Computed values

r²SCAN predicts that C1 Ge2 N1 Nb4 (P-3m1, no. 164) has a mean Bader basin volume (Nb) of 13.0 Å³, a mean Bader basin volume (Ge) of 19.9 Å³, a mean Bader basin volume (C) of 11.7 Å³ and a mean Bader basin volume (N) of 10.4 Å³. r2SCAN+rVV10 gives Au1 Sn1 Te3 Y1 (Cmcm, no. 63) a mean Bader basin volume (Y) of 16.1 Å³, a mean Bader basin volume (Au) of 24.9 Å³, a mean Bader basin volume (Sn) of 25.3 Å³ and a mean Bader basin volume (Te) of 35.3 Å³. r²SCAN gives Na1 P2 S6 Sb1 (P2₁/c, no. 14) a mean Bader basin volume (Na) of 10.3 Å³, a mean Bader basin volume (Sb) of 21.4 Å³, a mean Bader basin volume (P) of 10.9 Å³ and a mean Bader basin volume (S) of 29.7 Å³. r²SCAN predicts that Ag1 Ba1 Zn3 (Fmm2, no. 42) has a mean Bader basin volume (Ba) of 26.9 Å³, a mean Bader basin volume (Ag) of 25.8 Å³ and a mean Bader basin volume (Zn) of 20.0 Å³. r²SCAN gives Ag6 Ba1 Sb2 (P4/mmm, no. 123) a mean Bader basin volume (Ba) of 29.1 Å³, a mean Bader basin volume (Ag) of 19.6 Å³ and a mean Bader basin volume (Sb) of 32.4 Å³. r2SCAN+rVV10 predicts that La5 Sc1 Se6 (C2/m, no. 12) has a mean Bader basin volume (La) of 23.4 Å³, a mean Bader basin volume (Sc) of 12.4 Å³ and a mean Bader basin volume (Se) of 31.9 Å³. r2SCAN+U gives Mn2 Ni3 O24 P6 Ti1 (P1, no. 1) a mean Bader basin volume (Ni) of 8.8 Å³, a mean Bader basin volume (Mn) of 8.8 Å³, a mean Bader basin volume (Ti) of 7.0 Å³, a mean Bader basin volume (P) of 2.8 Å³ and a mean Bader basin volume (O) of 14.7 Å³. r²SCAN predicts that Cu1 N1 Pt1 Sr2 (P4/mmm, no. 123) has a mean Bader basin volume (Sr) of 17.9 Å³, a mean Bader basin volume (Pt) of 34.8 Å³, a mean Bader basin volume (Cu) of 17.1 Å³ and a mean Bader basin volume (N) of 14.7 Å³.